crystal	space group	method	result
Bi<sub>2</sub>NdCs<sub>3</sub>Te<sub>6</sub>	C2/m, No. 12	r2SCAN+rVV10	density-of-states mass of conduction electrons 0.77 m0; effective density of states in the conduction band at room temperature 1.7e+19 cm⁻³; E<sub>CB2</sub> − E<sub>CB1</sub> 0.33 eV; hole effective mass m<sub>h</sub>* 1.2 m0; density of states effective mass of holes 4.2 m0; effective density of states for holes at room temperature 2.1e+20 cm⁻³
PaRb<sub>2</sub>OCl<sub>5</sub>	I4mm, No. 107	r2SCAN+rVV10	density-of-states mass of conduction electrons 27 m0; effective density of states in the conduction band at room temperature 3.6e+21 cm⁻³; E<sub>CB2</sub> − E<sub>CB1</sub> 0.20 eV; hole effective mass m<sub>h</sub>* 8.5 m0; density of states effective mass of holes 13 m0; effective density of states for holes at room temperature 1.2e+21 cm⁻³
C<sub>11</sub>H<sub>11</sub>NO<sub>3</sub>	P-1, No. 2	r2SCAN+rVV10	density-of-states mass of conduction electrons 4.4 m0; effective density of states in the conduction band at room temperature 2.3e+20 cm⁻³; E<sub>CB2</sub> − E<sub>CB1</sub> 0.01 eV; hole effective mass m<sub>h</sub>* 12 m0; density of states effective mass of holes 12 m0; effective density of states for holes at room temperature 1e+21 cm⁻³
Pb<sub>2</sub>BaRb<sub>2</sub>S<sub>4</sub>	C2/m, No. 12	r2SCAN+rVV10	density-of-states mass of conduction electrons 0.69 m0; effective density of states in the conduction band at room temperature 1.4e+19 cm⁻³; E<sub>CB2</sub> − E<sub>CB1</sub> 0.84 eV; hole effective mass m<sub>h</sub>* 1.2 m0; density of states effective mass of holes 2.8 m0; effective density of states for holes at room temperature 1.2e+20 cm⁻³
C<sub>6</sub>H<sub>10</sub>N<sub>18</sub>O<sub>2</sub>	P-1, No. 2	r2SCAN+rVV10	density-of-states mass of conduction electrons 8.0 m0; effective density of states in the conduction band at room temperature 5.6e+20 cm⁻³; E<sub>CB2</sub> − E<sub>CB1</sub> 0.41 eV; hole effective mass m<sub>h</sub>* 26 m0; density of states effective mass of holes 18 m0; effective density of states for holes at room temperature 1.9e+21 cm⁻³
Cs2Bi2ZnS5	Pnma	r2SCAN+rVV10	density-of-states mass of conduction electrons 1.5 m0; effective density of states in the conduction band at room temperature 4.4e+19 cm⁻³; E<sub>CB2</sub> − E<sub>CB1</sub> 0.00 eV; hole effective mass m<sub>h</sub>* 2.1 m0; density of states effective mass of holes 4.7 m0; effective density of states for holes at room temperature 2.6e+20 cm⁻³
CdLiNaF<sub>4</sub>	Imma, No. 74	r2SCAN	density-of-states mass of conduction electrons 0.63 m0; effective density of states in the conduction band at room temperature 1.3e+19 cm⁻³; E<sub>CB2</sub> − E<sub>CB1</sub> 3.47 eV; hole effective mass m<sub>h</sub>* 4.3 m0; density of states effective mass of holes 4.2 m0; effective density of states for holes at room temperature 2.2e+20 cm⁻³
Sr4N2HI	R-3m	r2SCAN	density-of-states mass of conduction electrons 2.1 m0; effective density of states in the conduction band at room temperature 7.4e+19 cm⁻³; E<sub>CB2</sub> − E<sub>CB1</sub> 0.14 eV; hole effective mass m<sub>h</sub>* 15 m0; density of states effective mass of holes 29 m0; effective density of states for holes at room temperature 3.9e+21 cm⁻³
AuCuS<sub>4</sub>	P2<sub>1</sub>/m, No. 11	r2SCAN	density-of-states mass of conduction electrons 1.3 m0; effective density of states in the conduction band at room temperature 3.8e+19 cm⁻³; E<sub>CB2</sub> − E<sub>CB1</sub> 0.71 eV; hole effective mass m<sub>h</sub>* 1.0 m0; density of states effective mass of holes 2.3 m0; effective density of states for holes at room temperature 8.8e+19 cm⁻³
BeCdTe<sub>2</sub>	I-42d, No. 122	r2SCAN+rVV10	density-of-states mass of conduction electrons 0.68 m0; effective density of states in the conduction band at room temperature 1.4e+19 cm⁻³; E<sub>CB2</sub> − E<sub>CB1</sub> 0.00 eV; hole effective mass m<sub>h</sub>* 0.53 m0; density of states effective mass of holes 0.82 m0; effective density of states for holes at room temperature 1.9e+19 cm⁻³
Rb2NaNpSe4	P2/m	r2SCAN+rVV10	density-of-states mass of conduction electrons 5.7 m0; effective density of states in the conduction band at room temperature 3.4e+20 cm⁻³; ΔE to next CB (same spin) 0.04 eV; hole effective mass m<sub>h</sub>* 4.0 m0; density of states effective mass of holes 6.9 m0; effective density of states for holes at room temperature 4.6e+20 cm⁻³
Mn2Sn3O8	C2/m	r2SCAN+U	density-of-states mass of conduction electrons 0.31 m0; effective density of states in the conduction band at room temperature 4.3e+18 cm⁻³; ΔE to next CB (same spin) 1.98 eV; hole effective mass m<sub>h</sub>* 2.3 m0; density of states effective mass of holes 3.8 m0; effective density of states for holes at room temperature 1.9e+20 cm⁻³
F6LiRb2Sb	#225	r2SCAN	density-of-states mass of conduction electrons 7.6 m0; effective density of states in the conduction band at room temperature 5.2e+20 cm⁻³; E<sub>CB2</sub> − E<sub>CB1</sub> 0.00 eV; hole effective mass m<sub>h</sub>* 3.0 m0; density of states effective mass of holes 8.9 m0; effective density of states for holes at room temperature 6.7e+20 cm⁻³
InFeLa<sub>3</sub>S<sub>7</sub>	P6<sub>3</sub>, No. 173	r2SCAN	density-of-states mass of conduction electrons 7.1 m0; effective density of states in the conduction band at room temperature 4.8e+20 cm⁻³; ΔE to next CB (same spin) 0.19 eV; hole effective mass m<sub>h</sub>* 4.8 m0; density of states effective mass of holes 5.9 m0; effective density of states for holes at room temperature 3.6e+20 cm⁻³
CsCuS<sub>2</sub>O<sub>8</sub>	P-1, No. 2	r2SCAN	density-of-states mass of conduction electrons 20 m0; effective density of states in the conduction band at room temperature 2.2e+21 cm⁻³; hole effective mass m<sub>h</sub>* 8.8 m0; density of states effective mass of holes 12 m0; effective density of states for holes at room temperature 1.1e+21 cm⁻³; splitting of the top two valence bands 0.00 eV
ScSbO4	Cmmm	r2SCAN	density-of-states mass of conduction electrons 0.38 m0; effective density of states in the conduction band at room temperature 6e+18 cm⁻³; E<sub>CB2</sub> − E<sub>CB1</sub> 2.87 eV; hole effective mass m<sub>h</sub>* 1.8 m0; density of states effective mass of holes 1.8 m0; effective density of states for holes at room temperature 5.8e+19 cm⁻³
Te<sub>2</sub>I<sub>2</sub>Br<sub>2</sub>	P1, No. 1	r2SCAN+rVV10	density-of-states mass of conduction electrons 0.78 m0; effective density of states in the conduction band at room temperature 1.7e+19 cm⁻³; E<sub>CB2</sub> − E<sub>CB1</sub> 0.45 eV; hole effective mass m<sub>h</sub>* 1.1 m0; density of states effective mass of holes 2.6 m0; effective density of states for holes at room temperature 1.1e+20 cm⁻³
C8H5Cl2NO	P21/c	r2SCAN+rVV10	density-of-states mass of conduction electrons 1.9 m0; effective density of states in the conduction band at room temperature 6.4e+19 cm⁻³; E<sub>CB2</sub> − E<sub>CB1</sub> 0.16 eV; hole effective mass m<sub>h</sub>* 2.8 m0; density of states effective mass of holes 3.5 m0; effective density of states for holes at room temperature 1.7e+20 cm⁻³
C<sub>16</sub>H<sub>22</sub>Ce<sub>2</sub>O<sub>14</sub>P<sub>4</sub>	P-1, No. 2	r2SCAN+rVV10	density-of-states mass of conduction electrons 16 m0; effective density of states in the conduction band at room temperature 1.6e+21 cm⁻³; ΔE to next CB (same spin) 0.04 eV; ΔE from CBM to opposite-spin CBM 0.40 eV; density of states effective mass of holes 23 m0; effective density of states for holes at room temperature 2.7e+21 cm⁻³
Cu6TaVS8	P-4m2	r2SCAN	density-of-states mass of conduction electrons 1.9 m0; effective density of states in the conduction band at room temperature 6.7e+19 cm⁻³; E<sub>CB2</sub> − E<sub>CB1</sub> 0.02 eV; hole effective mass m<sub>h</sub>* 0.94 m0; density of states effective mass of holes 2.1 m0; effective density of states for holes at room temperature 7.8e+19 cm⁻³
PtPd<sub>2</sub>Ba<sub>4</sub>O<sub>10</sub>	P2<sub>1</sub>/c, No. 14	r2SCAN	density-of-states mass of conduction electrons 5.3 m0; effective density of states in the conduction band at room temperature 3e+20 cm⁻³; E<sub>CB2</sub> − E<sub>CB1</sub> 0.02 eV; hole effective mass m<sub>h</sub>* 7.4 m0; density of states effective mass of holes 9.4 m0; effective density of states for holes at room temperature 7.3e+20 cm⁻³
SrBa<sub>3</sub>Si<sub>8</sub>O<sub>8</sub>N<sub>8</sub>	P1, No. 1	r2SCAN	density-of-states mass of conduction electrons 1.7 m0; effective density of states in the conduction band at room temperature 5.5e+19 cm⁻³; E<sub>CB2</sub> − E<sub>CB1</sub> 0.57 eV; hole effective mass m<sub>h</sub>* 3.6 m0; density of states effective mass of holes 3.4 m0; effective density of states for holes at room temperature 1.6e+20 cm⁻³
Na3UGe2Te6	C2/m	r2SCAN+rVV10	density-of-states mass of conduction electrons 8.9 m0; effective density of states in the conduction band at room temperature 6.7e+20 cm⁻³; ΔE to next CB (same spin) 0.00 eV; hole effective mass m<sub>h</sub>* 0.90 m0; density of states effective mass of holes 1.8 m0; effective density of states for holes at room temperature 6.2e+19 cm⁻³
BaCo(PO4)F	P212121	r2SCAN+U	density-of-states mass of conduction electrons 35 m0; effective density of states in the conduction band at room temperature 5.2e+21 cm⁻³; ΔE to next CB (same spin) 0.00 eV; density of states effective mass of holes 21 m0; effective density of states for holes at room temperature 2.4e+21 cm⁻³; VB1–VB2 splitting in the spin channel of the VBM 0.00 eV
CsNa3PbO4	P-1	r2SCAN	density-of-states mass of conduction electrons 0.49 m0; effective density of states in the conduction band at room temperature 8.7e+18 cm⁻³; E<sub>CB2</sub> − E<sub>CB1</sub> 0.77 eV; hole effective mass m<sub>h</sub>* 20 m0; density of states effective mass of holes 14 m0; effective density of states for holes at room temperature 1.3e+21 cm⁻³
Sm<sub>3</sub>NaSiS<sub>7</sub>	P6<sub>3</sub>, No. 173	r2SCAN	density-of-states mass of conduction electrons 1.6 m0; effective density of states in the conduction band at room temperature 4.9e+19 cm⁻³; E<sub>CB2</sub> − E<sub>CB1</sub> 0.45 eV; hole effective mass m<sub>h</sub>* 2.1 m0; density of states effective mass of holes 2.7 m0; effective density of states for holes at room temperature 1.1e+20 cm⁻³
Sr6FeN5	P63/mcm	r2SCAN	density-of-states mass of conduction electrons 5.1 m0; effective density of states in the conduction band at room temperature 2.9e+20 cm⁻³; ΔE to next CB (same spin) 0.00 eV; hole effective mass m<sub>h</sub>* 5.8 m0; density of states effective mass of holes 5.6 m0; effective density of states for holes at room temperature 3.3e+20 cm⁻³
AlLuCO	P6<sub>3</sub>mc, No. 186	r2SCAN	density-of-states mass of conduction electrons 1.4 m0; effective density of states in the conduction band at room temperature 4.2e+19 cm⁻³; E<sub>CB2</sub> − E<sub>CB1</sub> 0.16 eV; hole effective mass m<sub>h</sub>* 0.89 m0; density of states effective mass of holes 1.8 m0; effective density of states for holes at room temperature 5.9e+19 cm⁻³
Rb2Li2SeS	P4mm	r2SCAN+rVV10	density-of-states mass of conduction electrons 0.32 m0; effective density of states in the conduction band at room temperature 4.5e+18 cm⁻³; E<sub>CB2</sub> − E<sub>CB1</sub> 0.47 eV; hole effective mass m<sub>h</sub>* 1.4 m0; density of states effective mass of holes 2.9 m0; effective density of states for holes at room temperature 1.3e+20 cm⁻³
SnVCl6	P-31c	r2SCAN+U+rVV10	density-of-states mass of conduction electrons 1.0 m0; effective density of states in the conduction band at room temperature 2.6e+19 cm⁻³; ΔE to next CB (same spin) 0.13 eV; hole effective mass m<sub>h</sub>* 15 m0; density of states effective mass of holes 12 m0; effective density of states for holes at room temperature 1e+21 cm⁻³
IrPbBa<sub>2</sub>O<sub>6</sub>	C2/m, No. 12	r2SCAN	density-of-states mass of conduction electrons 0.85 m0; effective density of states in the conduction band at room temperature 2e+19 cm⁻³; ΔE to next CB (same spin) 0.15 eV; hole effective mass m<sub>h</sub>* 0.43 m0; density of states effective mass of holes 0.58 m0; effective density of states for holes at room temperature 1.1e+19 cm⁻³
C4H6N2O7SSr	P-1	r2SCAN+rVV10	density-of-states mass of conduction electrons 17 m0; effective density of states in the conduction band at room temperature 1.8e+21 cm⁻³; E<sub>CB2</sub> − E<sub>CB1</sub> 0.05 eV; hole effective mass m<sub>h</sub>* 3.7 m0; hole effective mass parallel to the layers 2.5 m0; density of states effective mass of holes 4.9 m0